r²SCAN predicts that IrPTe (P2_13) has an average phonon frequency of the Ir atoms of 151 cm⁻¹, an average phonon frequency of the P atoms of 348 cm⁻¹ and an average phonon frequency of the Te atoms of 173 cm⁻¹. HSE gives wurtzite GaAs (P63mc) (+3% biaxial strain in the (11-20) plane, other dimensions held) a mean distance to the closest neighbouring atom of 2.491 angstrom, a shortest Ga–neighbor distance in the first coordination shell of 2.491 angstrom and a distance from Ga to its farthest first-shell neighbor of 2.533 angstrom. GAM predicts that a neutral Ca-on-Au antisite (3-fold site) in Ca2Au3Sn2 (C2/m) (42-atom cell) has a N(E) within ~0.4 eV of EF of 0.366 states/eV per atom. r2SCAN+rVV10 shifted to the HSE06 gap predicts that La6US12 (R-3) has an ordinary-ray index of refraction at a wavelength of 589 nm of 2.72 and a refractive index at 589 nm for light polarized along c of 2.64. r2SCAN+rVV10 gives Br4CsCuK (P2_1/m) an E_above_hull of 30 meV/atom, a cohesive energy (E_coh) of 3.01 eV/atom and a theoretical density of 3.98 g/cm3. HSE gives PdNi2Sn (P4/mmm) a K0 of 173 GPa. r²SCAN predicts that Pt4Rh4W (P1) has an enthalpy of formation of -0.2 eV/atom. r²SCAN predicts that BaO2Sr (R-3m) has an enthalpy of formation of -2.9 eV/atom. r2SCAN+rVV10 predicts that CaSe4SnSr2 (P2/m) has a B/G of 1.66, a longitudinal sound velocity of 4.39 km s⁻¹, a transverse acoustic velocity of 2.54 km s⁻¹, a Debye velocity of 2.82 km s⁻¹, a TD of 274 K and a minimal lattice thermal conductivity (k_min) of 0.56 W m-1 K-1. r²SCAN predicts that IrPt7 (Fm-3m) has a 450 nm reflectance of 74 %, a 550 nm reflectance of 78 %, a 633 nm reflectance of 79 % and a 650 nm reflectance of 80 %. r²SCAN gives Ra2AlCmO5 (P21/m) a b-axis hole effective mass of 3.7 m₀ and a hole mass along an axis tilted 10° from [10−1] of 26 m₀. GGA-PBEsol predicts that AgWZn2 (P4/mmm) (remark: without LO-TO splitting) has an ω_max(Γ) of 214 cm⁻¹. r²SCAN gives Ni2Pd3Pt (C2/m) a mean atoms-in-molecules (AIM) charge on Ni of 0.37 e, a mean atoms-in-molecules (AIM) charge on Pd of -0.09 e and a mean atoms-in-molecules (AIM) charge on Pt of -0.47 e. r2SCAN with HSE06 band edges predicts that cadmium incorporated on the silver sublattice (Cd_{Ag}) in cuprite-type Ag2O (host decomposition products as atomic reservoirs) (remark: further charges may be stable) has a formation energy with the Fermi level at midgap of 1.34 eV. r2SCAN+rVV10 gives Br6CaRb4 (R-3c) an E_above_hull of 0.0 meV/atom, a cohesive energy (E_coh) of 3.41 eV/atom and a theoretical density of 3.56 g/cm3. r²SCAN predicts that GaMgRh (I4mm) has a ρλ along the worst axis of 13.7 ×10⁻¹⁶ Ω m² and a spin polarisation of the current of 30 %. r²SCAN predicts that electron self-trapping in Ag7PS6 (P2_13) (remark: no self-trapped carrier was found) has an EST of 0.00 eV. r²SCAN predicts that La6PdSn2 (P-62m) has a number of electrons in occupied 5d states per La atom of 2.2, a La 5d-band center vs. EF (occupied states) of -1.33 eV, a number of electrons in occupied 4f states per La atom of 0.1, a La 4f-band center vs. EF (occupied states) of -1.08 eV, a number of electrons in occupied 4d states per Pd atom of 9.2 and a Pd 4d-band center vs. EF (occupied states) of -3.40 eV. N12 predicts that MgFe2O3 (C2/m) (remark: not the ground state) has an atomic volume of 9 Å3/atom. HSE predicts that AuIr2Zn4 (Cmmm) has a N(E) within ~0.4 eV of EF of 0.220 states/eV per atom. r²SCAN gives TlV5S8 (Cm) a Curie temperature of 247 K, a mean-field ordering temperature of 535 K, a TCW of 336 K, an energy width of the spin-wave spectrum of 274 meV, a stiffness constant D in the magnon dispersion E = Dq² of 722 meV Å² and an Aex of 2.3 pJ/m. PBEsol+DMFT predicts that C2NiO6Pb (R-3m) (at 5 GPa) has a maximum long-time d-shell magnetic moment in the paramagnetic phase of 1.852 Bohr magnetons and a max. d-shell μ_inst of 1.891 Bohr magnetons. r²SCAN predicts that AuNi3SbSn2 (Cm) (+2% isotropic strain within the (001) plane) has an atomic volume of 18 Å3/atom. GGA-PBEsol gives AsB6P5 (Cm) (remark: doubtful) an electron band mass of 0.31 m₀. r²SCAN gives Hf2N2O (I4/mmm) an average linear thermal expansion coefficient at room temperature of 0.9 10⁻⁶/K, a mean αL (300–1000 K) of 1.9 10⁻⁶/K, an αL (full QHA, 300 K) of 0.9 10⁻⁶/K, a mean Gruneisen coefficient γ(300 K) of 0.25, a (∂P/∂T)_V at room temperature of 0.45 MPa/K and a ΔVZP/V_static of 0.43 % of volume. r²SCAN predicts that the (112) surface of BaLa2MnS5 (I4/mcm) (ending in half a plane of Mn2S2 over S) has a sphere-integrated magnetic moment of the topmost manganese atoms of 4.04 Bohr magnetons. r²SCAN predicts that Cu3MoN4 (Pmn2_1) has a theoretical Eg of 0.0 eV. r²SCAN gives SnTi4Zn (Pmmn) a plasma energy of 1.54 eV, a Fermi velocity vF (rms) of 2.03 ×10⁵ m/s, a ρ·λ of 44.3 ×10⁻¹⁶ Ω m², a minimum plasma frequency of 1.13 eV, a max. plasma freq. of 1.80 eV and a product of resistivity and electron mean free path along the most favourable axis of 32.5 ×10⁻¹⁶ Ω m². r²SCAN gives cadmium incorporated on the calcium sublattice (Cd_{Ca}) (14-fold site) in Ca5Ga2Mg (Fmmm) (1 of 20 replaced) a substitutional energy of 0.1 eV. r2SCAN with HSE06 band edges gives aluminum incorporated on the silicon sublattice (Al_{Si}) in O25P6Si5 (R-3) (6c site (0, 0, 0.43), most favorable growth conditions for this defect) (remark: further charges may be stable) a formation energy with the Fermi level at midgap of -0.45 eV. r²SCAN gives AlGa4Y (Pmma) an Im ε_inter at ħω = 3 eV of 14 and an Im ε_inter at ħω = 5 eV of 5.2. r2SCAN+rVV10 gives orthorhombic V2B3(010) on an orthorhombic Ni2Si(001) substrate an ideal work of separation of 4.82 J/m², a shortest interatomic distance across the interface of 2.08 angstrom and a contact potential of -0.648 eV.